Simulation summary

At the r2SCAN with the coupling to phonons level, AgTe$_2$ (Pa$\bar{3}$) shows an electronic heat capacity coefficient γ$_{el}$ (r2SCAN functional) of 7.47 mJ/(mol K²). At the r2SCAN with the coupling to phonons level, La3Ga (Pm-3m) shows an electronic heat capacity coefficient γ$_{el}$ (r2SCAN functional) of 74.66 mJ/(mol K²). According to r2SCAN with the coupling to phonons, Ca3InN (Pm-3m) has an electronic heat capacity coefficient γ$_{el}$ (r2SCAN functional) of 8.69 mJ/(mol K²). At the r2SCAN with the coupling to phonons level, Ti5AlC3H (R3m) shows an electronic heat capacity coefficient γ$_{el}$ (r2SCAN functional) of 13.12 mJ/(mol K²). According to r2SCAN with the coupling to phonons, LiMg4Sn2B6 (P-3m1) has an electronic heat capacity coefficient γ$_{el}$ (r2SCAN functional) of 13.52 mJ/(mol K²). According to r2SCAN with the coupling to phonons, YRuH$_3$ (Cmcm) has an electronic heat capacity coefficient γ$_{el}$ (r2SCAN functional) of 5.75 mJ/(mol K²). At the r2SCAN with the coupling to phonons level, Li$_2$ZnSi (P6$_3$/mmc) shows an electronic heat capacity coefficient γ$_{el}$ (r2SCAN functional) of 1.00 mJ/(mol K²). According to r2SCAN with the coupling to phonons, LuYAg$_2$ (Fm$\bar{3}$m) has an electronic heat capacity coefficient γ$_{el}$ (r2SCAN functional) of 6.75 mJ/(mol K²). At the r2SCAN with the coupling to phonons level, YPdSi$_3$ (I4mm) shows an electronic heat capacity coefficient γ$_{el}$ (r2SCAN functional) of 6.63 mJ/(mol K²). At the r2SCAN with the coupling to phonons level, RaAcPt$_2$ (P2$_1$/m) shows an electronic heat capacity coefficient γ$_{el}$ (r2SCAN functional) of 5.01 mJ/(mol K²). At the r2SCAN with the coupling to phonons level, Hf$_2$CN (R$\bar{3}$m) shows an electronic heat capacity coefficient γ$_{el}$ (r2SCAN functional) of 3.01 mJ/(mol K²). At the r2SCAN with the coupling to phonons level, BaPtAl3 (I4mm) shows an electronic heat capacity coefficient γ$_{el}$ (r2SCAN functional) of 8.54 mJ/(mol K²).